First-principles data

With Boltzmann equation in r²SCAN+U, we obtain for CaCo$_{2}$Mn$_{2}$O$_{8}$ (space group Imm2) a relative contribution of phonon coherences to the lattice thermal conductivity at 300 K (BTE, r2SCAN+U) of 2.82 % and a r2SCAN+U BTE mode-averaged phonon linewidth normalized by frequency at 300 K of 1.06 %. With Boltzmann equation in r²SCAN+U, we obtain for AlWO4 (space group C2/m) a relative contribution of phonon coherences to the lattice thermal conductivity at 300 K (BTE, r2SCAN+U) of 1.47 %, a lattice thermal conductivity anisotropy κ$_{max}$/κ$_{min}$ at 300 K (r2SCAN+U, BTE) of 2.36, a minimum over directions of the lattice thermal conductivity κ$_{l}$ at 300 K from Boltzmann transport using r2SCAN with a Hubbard U correction of 18.73 W/(m K), a r2SCAN+U BTE mode-averaged phonon linewidth normalized by frequency at 300 K of 0.87 % and a κ$_{l}$,avg (300 K, phonon BTE, r2SCAN+U) of 32.29 W/(m K). Calculations on Mg$_{2}$MoO$_{4}$ (space group P4$_{1}$22) with Boltzmann equation in r²SCAN+U yield a relative contribution of phonon coherences to the lattice thermal conductivity at 300 K (BTE, r2SCAN+U) of 4.00 % and a r2SCAN+U BTE mode-averaged phonon linewidth normalized by frequency at 300 K of 0.90 %.